Computed values

Formula	Symmetry	Functional	Result
Hf3Ti3Mo2Ga4	C2/m	DFT-r2SCAN	formation energy from the elements -0.4 eV atom⁻¹
C12H10N4	P21/c	r2SCAN+rVV10	E_hull 278 meV/atom; cohesion energy 5.11 eV atom⁻¹; volumetric mass density 1.40 g cm⁻³